DFT results

[r²SCAN] YBCO-124 (Ba2YCu4O8): conventional cell volume = 403.2 Å³, number of formula units Z = 2
[r2SCAN+SOC] Cs4PdPtH4 (cesium palladium platinum hydride) in Cmmm: unit-cell volume = 533.0 Å³, number of atoms in the cell = 20
[PET-OMAD-S (machine-learned potential)] In2AlSb3 (indium aluminum antimonide) in I-4m2: unit-cell volume = 391.4 Å³, number of atoms in the cell = 12
[PET-MAD-S 1.6+D3(BJ) (machine-learned potential)] Ag3VSe4 (silver vanadium selenide) in P-43m: unit-cell volume = 230.4 Å³, number of formula units Z = 1, volume per atom = 28.80 Å³
[r²SCAN] CsAlBiH in P3m1: cell volume V = 121.8 Å³, number of formula units Z = 1
[GGA-PBEsol] Mg3ZnV2O8 (magnesium zinc vanadium oxide) in R-3m: unit-cell volume (hexagonal axes) = 435.3 Å³, number of atoms in the cell = 42
[r²SCAN] intermetallic Ca2Co17 in R-3m: unit-cell volume (hexagonal axes) = 723.3 Å³, number of atoms in the cell = 57, volume per atom = 12.69 Å³
[GGA-PBEsol] Mg3F2Br4 in I4/mmm: unit cell volume = 451.4 Å³, number of atoms in the cell = 18, volume per atom = 25.08 Å³